Calculated properties

1. monoclinic CuAs2O6 (100) (space group C2/c), top layer half a layer of Cu, then O: r²SCAN unoccupied surface-state depth (E_c − E_ss) 0.39 eV, isotropic surface stress f (tensile positive) -0.8 N/m
2. trigonal AlGeP (11-20) (space group P3m1), top layer AlGeP, then AlGeP: r²SCAN unoccupied surface-state depth (E_c − E_ss) 0.60 eV, isotropic surface stress f (tensile positive) 0.6 N/m